magnesium tellurite [Pnma, No. 62], mobile holes (h⁺) by HSE06+SOC -> (PF/τ)_max (300 K) 13 ×10¹⁰ W/(m K² s), (PF/τ)_max (600 K) 28 ×10¹⁰ W/(m K² s), (PF/τ)_max (900 K) 37 ×10¹⁰ W/(m K² s)
CoTi4Zr [C2/m, No. 12] by r2SCAN meta-GGA -> nearest-neighbour Ti–Co distance 2.47 Å, nearest-neighbour Zr–Co distance 2.76 Å
Ba2AgInTe3 [Cmce], (001) surface by r2SCAN+rVV10 (remark: perhaps lowered by a distortion) -> surface energy 0.33 J m-2
amorphous LaTaO4 on GaSb by dielectric-dependent PBE0 (remark: a learned potential made the glass; this method failed its lab check) -> computed forbidden gap width of the dielectric 5.797 eV
PdBiCsF6 [Cm, No. 8] by r2SCAN shifted to the HSE06 gap -> E_onset (direct absorption, α = 1/μm) 3.97 eV, computed onset energy in excess of the band gap E_g 0.55 eV, E_onset (direct absorption, α = 10/μm) 6.50 eV, 589 nm absorption coefficient due to k-conserving transitions 0.00 per μm, theoretical maximum power conversion efficiency of a 0.5 μm thick solar cell from direct absorption 0.2 %
Ti2V4O9 [P-3c1] by r2SCAN+U -> density ρ 4.77 g/cm³, formation energy ΔE_cp relative to the most competing phases -10 meV per atom
Mo2TaSe6 [Cm, No. 8], 2D sheet, 2-layer stack by r2SCAN+D3(BJ) -> energy of cleavage 0.52 J m-2
GaY5N6 [P2/m, No. 10] by r2SCAN meta-GGA -> formation energy -1.58 eV atom⁻¹
K3VO4 [I-42m], +2% biaxial strain in the (001) plane, other dimensions held by LMBJ -> computed band gap 5.14 eV
LaTl2KBr6 [P21/c, No. 14] by r2SCAN+rVV10 -> volume 36.0 A^3/atom
NiY2RaO5 [Immm, No. 71] by r2SCAN+U -> conduction-band effective mass 0.78 mₑ
NiMnP [P-62m, No. 189] by r2SCAN meta-GGA -> bulk modulus 142 GPa
In2VO5 [Pna21] by r2SCAN+U -> T_C 35 K, molecular-field ordering temperature 81 K, Weiss temperature θ_W 81 K, bandwidth of the spin-wave dispersion 71 meV, spin stiffness D 54 meV Å², exchange stiffness constant 0.23 pJ/m
Ca2Ag5Zn12 [R-3m] by r2SCAN meta-GGA -> unscreened Drude ħω_p 4.80 eV, lowest of the three principal unscreened plasma energies 4.61 eV, lowest plasmon excitation energy 10.08 eV, Q_LSP (−ε′/ε″) at 633 nm 1.4, percentage of solar radiation absorbed by an opaque slab 22 %, visible transmittance T_vis at a film thickness of 10 nm 28 %
Fd-3m Ge(100) with a Fm-3m LiCl(100) overlayer by r2SCAN+rVV10 with HSE06 band edges -> valence band lineup (LiCl measured from Ge) -3.58 eV, conduction band lineup (LiCl measured from Ge) 3.64 eV
silver tantalate [R-3c, No. 167], interstitial silver by r2SCAN with HSE06 band edges -> emission bandwidth at room temperature for electron capture by a center of charge +2 0.62 eV